{"compound": "K2LiCoCl6", "space_group": "Fm-3m, #225", "method": "r²SCAN+rVV10", "ρ [g/cm^3]": 2.73, "cohesive energy per atom [eV/atom]": 3.34}
{"compound": "LaCoOsB2", "space_group": "I-4m2, #119", "method": "r²SCAN", "ρ [g/cm^3]": 9.18, "decomposition energy ΔEd (compound minus competing phases) [meV atom⁻¹]": 22, "cohesive energy per atom [eV/atom]": 6.29, "N(EF) [per eV per atom]": 0.22}
{"compound": "TlCaBr3", "space_group": "Cmcm, #63", "method": "r²SCAN", "ρ [g/cm^3]": 4.90, "decomposition energy ΔEd (compound minus competing phases) [meV atom⁻¹]": -30, "cohesive energy per atom [eV/atom]": 3.43}
{"compound": "LiCo6P4", "space_group": "P-6m2, #187", "method": "r²SCAN", "ρ [g/cm^3]": 6.68, "cohesive energy per atom [eV/atom]": 4.51, "N(EF) [per eV per atom]": 0.33}
{"compound": "FeCoP", "space_group": "P4/nmm, #129", "method": "r²SCAN", "ρ [g/cm^3]": 7.20, "decomposition energy ΔEd (compound minus competing phases) [meV atom⁻¹]": 48, "cohesive energy per atom [eV/atom]": 4.64, "N(EF) [per eV per atom]": 0.37}
{"compound": "Au3TaTe4", "space_group": "P-43m, #215", "method": "GGA-PBEsol", "ρ [g/cm^3]": 8.92}
{"compound": "BaCrO2", "space_group": "Cmcm", "method": "r²SCAN+U", "ρ [g/cm^3]": 5.48, "decomposition energy ΔEd (compound minus competing phases) [meV atom⁻¹]": 82}
{"compound": "LiIr3", "space_group": "Imm2, #44", "method": "r²SCAN", "ρ [g/cm^3]": 17.83, "N(EF) [per eV per atom]": 0.64}
{"compound": "CaBeGe", "space_group": "P-6m2, #187", "method": "r²SCAN+rVV10", "ρ [g/cm^3]": 3.49, "decomposition energy ΔEd (compound minus competing phases) [meV atom⁻¹]": 35, "cohesive energy per atom [eV/atom]": 3.88, "N(EF) [per eV per atom]": 0.34}
{"compound": "TiAu2Al", "space_group": "Fm-3m, #225", "method": "GGA-PBEsol", "ρ [g/cm^3]": 12.02, "average nearest-neighbor distance ⟨dNN⟩ [angstrom]": 2.760, "a-axis length [angstrom]": 6.375, "average nearest-neighbor distance at the 8-coordinate Ti site [angstrom]": 2.760}
{"compound": "wurtzite MgTe", "method": "GGA-PBE", "ρ [g/cm^3]": 3.65, "decomposition energy ΔEd (compound minus competing phases) [meV atom⁻¹]": -446, "cohesive energy per atom [eV/atom]": 2.84, "observed": "density 3.85 g/cm³ (wurtzite); MgTe (phase not stated): cohesive energy 2.86 eV per atom (heats of formation)"}
{"compound": "O2-type LiCoO2", "method": "r²SCAN", "ρ [g/cm^3]": 5.07, "decomposition energy ΔEd (compound minus competing phases) [meV atom⁻¹]": 21, "cohesive energy per atom [eV/atom]": 4.73, "observed": "LiCoO2 (layered rhombohedral, R-3m): density 5.05 g/cm³"}
{"compound": "delafossite CuScO2", "space_group": "R-3m, #166", "method": "r²SCAN", "ρ [g/cm^3]": 4.59, "decomposition energy ΔEd (compound minus competing phases) [meV atom⁻¹]": 9, "cohesive energy per atom [eV/atom]": 5.99}
{"compound": "K2NaAlO3", "space_group": "Cmme, #67", "method": "r²SCAN", "ρ [g/cm^3]": 2.76, "decomposition energy ΔEd (compound minus competing phases) [meV atom⁻¹]": -23, "cohesive energy per atom [eV/atom]": 4.34}
{"compound": "AuTe2Br", "space_group": "Cmcm, #63", "method": "r²SCAN+D4", "ρ [g/cm^3]": 7.57, "decomposition energy ΔEd (compound minus competing phases) [meV atom⁻¹]": 47}
{"compound": "Fe3Sn", "space_group": "Pm-3m, #221", "method": "r²SCAN", "ρ [g/cm^3]": 8.49, "decomposition energy ΔEd (compound minus competing phases) [meV atom⁻¹]": 92, "cohesive energy per atom [eV/atom]": 4.22, "N(EF) [per eV per atom]": 0.39}
{"compound": "HgCd2", "space_group": "Cmmm", "method": "r²SCAN", "ρ [g/cm^3]": 10.25, "decomposition energy ΔEd (compound minus competing phases) [meV atom⁻¹]": 14, "cohesive energy per atom [eV/atom]": 0.86, "N(EF) [per eV per atom]": 0.28}
{"compound": "K2MnVF6", "space_group": "Fm-3m, #225", "method": "r²SCAN", "ρ [g/cm^3]": 3.47, "decomposition energy ΔEd (compound minus competing phases) [meV atom⁻¹]": 2, "cohesive energy per atom [eV/atom]": 4.53}
{"compound": "Ba3IrN3", "space_group": "P63/m, #176", "method": "r²SCAN+rVV10", "ρ [g/cm^3]": 6.85, "decomposition energy ΔEd (compound minus competing phases) [meV atom⁻¹]": 18, "cohesive energy per atom [eV/atom]": 4.76, "N(EF) [per eV per atom]": 0.44}
{"compound": "NiZr4S8", "space_group": "P21/m", "method": "r²SCAN", "ρ [g/cm^3]": 4.12, "decomposition energy ΔEd (compound minus competing phases) [meV atom⁻¹]": -4, "cohesive energy per atom [eV/atom]": 5.60}
{"compound": "LaRh2Ge2", "space_group": "I4/mmm", "method": "r²SCAN+rVV10", "ρ [g/cm^3]": 8.81, "decomposition energy ΔEd (compound minus competing phases) [meV atom⁻¹]": -47, "cohesive energy per atom [eV/atom]": 5.77, "N(EF) [per eV per atom]": 0.49}
{"compound": "Sc5In2N7", "space_group": "Immm", "system": "Immm order with 29% unlike pairs", "method": "GGA-PBEsol", "ρ [g/cm^3]": 5.651, "average nearest-neighbor distance ⟨dNN⟩ [angstrom]": 2.240, "a-axis length [angstrom]": 3.210, "b lattice parameter [angstrom]": 4.525, "c-axis length [angstrom]": 22.35}
{"compound": "SrAgGe", "space_group": "P63/mmc, #194", "system": "spin polarization neglected", "method": "r²SCAN", "ρ [g/cm^3]": 5.72, "cohesive energy per atom [eV/atom]": 3.30, "N(EF) [per eV per atom]": 1.13}
{"compound": "Zr6PdPb2", "space_group": "P-62m, #189", "method": "r²SCAN", "ρ [g/cm^3]": 8.71, "cohesive energy per atom [eV/atom]": 5.25, "N(EF) [per eV per atom]": 0.783}
{"compound": "Ag9FeO10", "space_group": "C2/m", "method": "r²SCAN+U", "ρ [g/cm^3]": 7.56, "decomposition energy ΔEd (compound minus competing phases) [meV atom⁻¹]": 46, "N(EF) [per eV per atom]": 0.13}
{"compound": "Bi(IO3)3", "space_group": "R-3, #148", "method": "r²SCAN+rVV10", "ρ [g/cm^3]": 5.88, "decomposition energy ΔEd (compound minus competing phases) [meV atom⁻¹]": 30, "cohesive energy per atom [eV/atom]": 3.06}
{"compound": "VOsSb", "space_group": "F-43m, #216", "method": "r²SCAN+rVV10", "ρ [g/cm^3]": 11.01, "cohesive energy per atom [eV/atom]": 5.60}
{"compound": "BaF2", "space_group": "P31m, #157", "method": "GGA-PBE", "ρ [g/cm^3]": 5.02, "decomposition energy ΔEd (compound minus competing phases) [meV atom⁻¹]": 100, "cohesive energy per atom [eV/atom]": 5.19, "observed": "BaF2 (Fm-3m): cohesive energy 366.7 kcal/mol; BaF2 (fluorite, Fm-3m): density 4.83 g/cm³"}
{"compound": "Li3V4O8", "space_group": "C2/m, #12", "method": "r²SCAN+U", "ρ [g/cm^3]": 4.10, "decomposition energy ΔEd (compound minus competing phases) [meV atom⁻¹]": 45}
{"compound": "Zr2PbC MAX phase", "method": "r²SCAN", "ρ [g/cm^3]": 8.93, "cohesive energy per atom [eV/atom]": 6.25, "N(EF) [per eV per atom]": 0.41, "observed": "density 9.2 g/cm³ (M2AX (211 MAX phase), theoretical density from lattice parameters)"}
{"compound": "BaCa2Sb2", "space_group": "P-3m1", "method": "GGA-PBEsol", "ρ [g/cm^3]": 4.069, "average nearest-neighbor distance ⟨dNN⟩ [angstrom]": 3.212, "a-axis length [angstrom]": 5.145, "c-axis length [angstrom]": 8.207, "average nearest-neighbor distance at the 4-coordinate Ca site [angstrom]": 3.138}
{"compound": "Sr2GaSn", "space_group": "C2/m, #12", "method": "r²SCAN", "ρ [g/cm^3]": 4.57, "decomposition energy ΔEd (compound minus competing phases) [meV atom⁻¹]": 50, "cohesive energy per atom [eV/atom]": 3.08, "N(EF) [per eV per atom]": 0.44}